With r2SCAN+rVV10, we obtain for a-Si₅₅B₂₉C₅H₁₁ (at.%, density 2.268 g/cm³) (remark: a learned potential made the glass) a Cahill minimum lattice thermal conductivity at 300 K of 1.3 W m-1 K-1, a high-temperature minimum thermal conductivity (Cahill model) of 1.7 W m-1 K-1, a vL of 8.21 km/s and a transverse acoustic velocity of 4.82 km/s. With r2SCAN+U, we obtain for FeF3 (P63/mmc) a formation enthalpy of -2.51 eV per atom. When FeF3 (R-3c) is measured, the formation enthalpy is -1042 kJ/mol, or -2.7 eV/atom (298 K). With r2SCAN meta-GGA, we obtain for ordered Ba₀.₅Ca₀.₅ (R3̄m, No. 166) a formation enthalpy of 0.06 eV per atom. With r2SCAN+rVV10, we obtain for PtSnSe (Pbca, No. 61) a bulk modulus B of 116 GPa. With r2SCAN meta-GGA, we obtain for a random mixed crystal of Zr₅Ag₀.₂₁₄Al₀.₇₈₆Sb₃ (P6₃/mcm, No. 193) an alloy mixing energy E_mix of -1.3 meV/atom, an Ω (regular solution model) of -0.069 eV per shared site, a net spin magnetic moment per atom of 0.00 μB/atom, a density of 7.51 g/cm3 and a (V − V_Vegard)/V_Vegard of 0.0 %. Calculations on a (012) slab of TaS₅ (P2₁/m, No. 11) (a half-occupied layer of S termination above S, Ta, S, S, S, a half-occupied layer of S and S) with r2SCAN+rVV10 yield a WF of 4.90 eV. With r2SCAN meta-GGA, we obtain for Ti₃Rh₄Au (R3̄m, No. 166) a wavelength of the reflectance dip of 640 nm and a minimum reflectance of the dip of 49 %. Calculations on SrNi₂O₄ (P2₁/m, No. 11) with r2SCAN+U and HSE06 yield a frequency of the most intense IR-active phonon of 619 cm⁻¹, an integrated intensity of the strongest infrared absorption band of 534 km/mol, a total infrared absorption intensity of 3337 km/mol and a largest ωLO among the polar modes of 682 cm⁻¹. Calculations on C₇H₁₉Cl₂CuN₃ (P1̄, No. 2) with r2SCAN+rVV10 yield a dNN(N–H) of 1.02 Å, a dNN(H–C) of 1.09 Å, a dNN(N–C) of 1.47 Å, a dNN(N–Cu) of 1.98 Å and a dNN(H–Cl) of 2.29 Å. Calculations on Co₄₄Fe₂₀Si₁₉B₁₇ amorphous alloy with r2SCAN meta-GGA (remark: a learned potential made the glass) yield a density of 7.24 g/cm3. Calculations on BaAu2SnS4 (Pban) with r2SCAN meta-GGA yield a formation enthalpy of -0.87 eV per atom. With HSE06+SOC, we obtain for hole carriers in MgSnAsP (Cc, No. 9) a 300 K Seebeck coefficient when doped to 1e+18 carriers per cubic centimeter of 438 μV/K, a 300 K Seebeck coefficient when doped to 1e+19 carriers per cubic centimeter of 256 μV/K, a 300 K Seebeck coefficient when doped to 1e+20 carriers per cubic centimeter of 130 μV/K and a 300 K Seebeck coefficient when doped to 1e+21 carriers per cubic centimeter of 54 μV/K. With r2SCAN+rVV10, we obtain for Mn3Co4Zn (R-3m) a magnetic moment of 1.81 μB/atom. Calculations on TaSeO₅ (P1, No. 1) with r2SCAN meta-GGA (remark: signs depend on the cell's orientation) yield a linear electrooptic coefficient r22 (electronic only) of 1.26 pm/V, a linear electrooptic coefficient r53 (electronic only) of -0.56 pm/V, a linear electrooptic coefficient r51 (electronic only) of 0.53 pm/V, a linear electrooptic coefficient r11 (electronic only) of -0.63 pm/V, a linear electrooptic coefficient r62 (electronic only) of -0.54 pm/V and a linear electrooptic coefficient r43 (electronic only) of 0.29 pm/V. With r2SCAN meta-GGA, we obtain for neutral iridium on the gold site in ScIrAu₂ (P4/mmm, No. 123) (32-site supercell) an avg. 1NN radial relaxation around the defect (+ outward, − inward) of -0.036 Å and a maximum host-atom displacement Δr_max of 0.083 Å. With GFN1-xTB (tight binding), we obtain for TiO₂-B (shear strain of +6.75% between the [001] and [010] directions) (remark: doubtful) an electron effective mass m* of 2.47 m₀. When unstrained TiO2 (anatase, I41/amd) is measured, the electron mass is 1 m_e (single crystal). With r2SCAN with HSE06 band edges, we obtain for F on S's site in SrLuCuS3 (Cmcm) (site 8f at 0 0.37 0.56, in the growth that favours it most) an E_f(q = +1, EF = E_VBM) of 0.28 eV, an E_f(q = 0, EF = E_VBM) of 2.51 eV and an E_f(q = -1, EF = E_VBM) of 4.99 eV. Calculations on free carriers (electrons) in ZrRhP (Pnma, No. 62) with r2SCAN+SOC (remark: The undoped crystal's own electrons and holes change the coefficient by 10 μV/K or more up to 10²⁰ per cm³ at 300 K, up to 10²⁰ at 600 K and up to 10²¹ at 900 K, and the second set's often at heavier doping and lower temperature too. Those values, of which some even have their sign reversed, hang on the overlap, and on giving electrons and holes the same relaxation time. r2SCAN can close a real gap. HSE06 gives these bands no gap) yield a 900 K Seebeck coefficient when doped to 1e+18 carriers per cubic centimeter of -11 μV/K, a 900 K Seebeck coefficient when doped to 1e+19 carriers per cubic centimeter of -12 μV/K, a 900 K Seebeck coefficient when doped to 1e+20 carriers per cubic centimeter of -20 μV/K and a 900 K Seebeck coefficient when doped to 1e+21 carriers per cubic centimeter of -54 μV/K. With r2SCAN meta-GGA, we obtain for Mn₂TiS₄ (C2/m, No. 12) a dNN(Ti–S) of 2.40 Å and a dNN(Mn–S) of 2.42 Å. Calculations on the 121Sb Mössbauer spectrum of SrEuAuSb (F4̄3m, No. 216) with r2SCAN+rVV10 yield an antimony isomer shift referenced to InSb of 0.87 mm/s and a Sb quadrupole interaction eQV_zz of 0.00 mm/s. With r2SCAN+U+rVV10 shifted to the HSE06 gap, we obtain for FeIrCl₆ (P3̄1c, No. 163) a n(0) of 2.22, a clamped-ion dielectric permittivity ε(∞) of 4.94, an index of refraction at 589 nm of 3.06, a long-wavelength birefringence of 0.176, a birefringence value (Δn) at λ = 589 nm of 0.683 and a photon energy hν at the 1 per micron onset of direct absorption of 2.04 eV. With r2SCAN meta-GGA, we obtain for Pd₆Au₅Al (Cmmm, No. 65) a color coordinate L* of 82, an a* of 0.00, a color parameter b* of 5 and a colour coordinate C* (CIELAB) of 5. Calculations on Ag5Au6Sb (Immm) with r2SCAN meta-GGA yield a Fermi-level density of states g(EF) in the presence of SOC of 0.27 per eV per atom. With DFT (PBEsol), we obtain for SrLa₂YRu (P4/mmm, No. 123) a formation enthalpy of -0.09 eV per atom.